DFT results

LiO2Cl [Cmcm] by GGA-PBEsol (remark: doubtful) → mh* (harmonic average over directions) 5.073 m_0
face-centered cubic Pt(111)/cubic CdS(111)A interface by r²SCAN+rVV10 (remark: this method failed a lab check: work of separation) → ideal work of separation (W_sep) 2.00 J/m²
CaZnSn [Pnma] by GGA-PBEsol → formation energy per atom -0.54 eV atom⁻¹
CCl2F2 [Fdd2] by TM (remark: doubtful: it includes the strain energy of another functional's geometry) → formation energy per atom -1.01 eV atom⁻¹
Ni5In3 [Cmmm], +0.8% biaxial strain in the (010) plane by GGA-PBEsol → atomic volume 13.8 Å^3/atom
CdHg2In3Sb3S3 [Cm] by MACE-MPA-0 (machine-learned potential) → lowest optical phonon frequency at Γ (imaginary shown as negative) 13.22 cm-1
NaCuZrS3 [Cmcm], n-type carriers by r²SCAN + SOC (remark: The undoped crystal's own electrons and holes change the coefficient by 10 μV/K or more up to 10¹⁸ per cm³ at 600 K and up to 10¹⁹ at 900 K, and the second set's often at heavier doping and lower temperature too. Those values hang on the gap, and on giving electrons and holes the same relaxation time. r2SCAN usually makes a gap too narrow. HSE06 gives these bands a gap of 1.40 eV) → 300 K Seebeck coefficient when doped to 1e+18 carriers per cubic centimeter -598 μV K⁻¹, 300 K Seebeck coefficient when doped to 1e+19 carriers per cubic centimeter -402 μV K⁻¹, 300 K Seebeck coefficient when doped to 1e+20 carriers per cubic centimeter -222 μV K⁻¹, 300 K Seebeck coefficient when doped to 1e+21 carriers per cubic centimeter -72 μV K⁻¹
Y5Pd4Zn [P4/mmm] by r²SCAN → incompressibility 88 GPa